{"compound": "WCr2B3", "space_group": "Amm2", "method": "GGA-PBEsol", "unit-cell volume [Å³]": 214.5, "number of atoms in the cell": 24}
{"compound": "hexagonal AuYO₂", "space_group": "P6₃/mmc", "method": "MACE-MPA-0 (machine-learned potential)", "volume of the conventional unit cell (Z = 2) [Å³]": 136.7}
{"compound": "tetragonal Pd₂B", "space_group": "I4/mcm", "method": "HSE", "unit cell volume (12 atoms) [Å³]": 139.9}
{"compound": "orthorhombic SnLa₃O₂", "space_group": "Fmmm", "method": "SevenNet-0 (machine-learned potential)", "cell volume V (Z = 4) [Å³]": 557.1}
{"compound": "rhombohedral In₂Sc₂S", "space_group": "R-3m", "method": "r2SCAN+rVV10", "conventional cell volume (hexagonal axes, Z = 3) [Å³]": 334.1}
{"compound": "monoclinic HfSnO₄", "space_group": "Cc", "method": "LDA+U", "remark": "doubtful: it relaxed to a cell whose proportions differ from the given one's by over 8%", "unit cell volume (24 atoms) [Å³]": 582.4}
{"compound": "orthorhombic CaLiP₇", "space_group": "Pna2₁", "method": "r2SCANh", "unit cell volume (Z = 4) [Å³]": 896.4}
{"compound": "chalcopyrite AGS", "space_group": "I-42d", "method": "r2SCAN-L", "unit cell volume [Å³]": 347.8, "number of formula units Z": 4}
{"compound": "Hf2Zr3N4", "space_group": "P-3m1", "method": "r²SCAN", "unit cell volume [Å³]": 119.1, "number of formula units Z": 1}
{"compound": "MgLa2Zn", "space_group": "Fm-3m", "method": "GGA-PBEsol", "cell volume [Å³]": 435.7, "number of formula units Z": 4}
{"compound": "orthorhombic SnGeSe₄", "space_group": "Cmmm", "method": "MACE-MPA-0 (machine-learned potential)", "volume of the conventional unit cell [Å³]": 316.0, "number of atoms in the cell": 12}
{"compound": "hexagonal In₂Au", "space_group": "P6₃/mmc", "method": "GGA-PBE", "unit cell volume (6 atoms) [Å³]": 160.2}
{"compound": "orthorhombic TlPI₄", "space_group": "Cmmm", "method": "GGA-PBEsol", "unit cell volume [Å³]": 462.5, "number of formula units Z": 2}
{"compound": "trigonal CoFeSi", "space_group": "P-3m1", "method": "CHGNet 0.3.0 (machine-learned potential)", "unit cell volume (Z = 2) [Å³]": 65.15, "volume per atom [Å³]": 10.86}
{"compound": "cubic AlPd₃", "space_group": "Pm-3m", "method": "PET-OMat-S (machine-learned potential)", "cell volume V [Å³]": 59.47, "number of formula units Z": 1}
{"compound": "LaAgO2", "space_group": "R-3m", "method": "HSE", "cell volume V (hexagonal axes) [Å³]": 233.2, "number of formula units Z": 3}
{"compound": "Li2FeF4", "space_group": "P4122", "method": "PBE+U", "cell volume (Z = 4) [Å³]": 310.2}
{"compound": "hexagonal Co₆NiGe", "space_group": "P-6m2", "method": "r²SCAN", "cell volume V [Å³]": 88.00, "number of atoms in the cell": 8, "volume per atom [Å³]": 11.00}
{"compound": "trigonal GaGeIO₆", "space_group": "P312", "method": "GGA-PBEsol", "cell volume (Z = 1) [Å³]": 110.7}
{"compound": "tetragonal HgNiPt₄", "space_group": "P4/mmm", "method": "DFT-LDA", "unit-cell volume (6 atoms) [Å³]": 87.73, "volume per atom [Å³]": 14.62}
{"compound": "cubic PtFr₂F₆", "space_group": "Fm-3m", "method": "r²SCAN", "unit-cell volume [Å³]": 778.2, "number of atoms in the cell": 36, "volume per atom [Å³]": 21.62}
{"compound": "cubic hafnium oxysulfide", "space_group": "P2₁3", "method": "r²SCAN", "conventional cell volume (12 atoms) [Å³]": 183.4}
{"compound": "tetragonal BeAg₂SiSe₄", "space_group": "I-4", "method": "r²SCAN", "volume of the unit cell (Z = 2) [Å³]": 357.3}
{"compound": "rhombohedral Hf₃K₂OF₁₂", "space_group": "R-3m", "method": "r²SCAN", "unit cell volume (hexagonal axes) [Å³]": 1455, "number of atoms in the cell": 108, "volume per atom [Å³]": 13.47}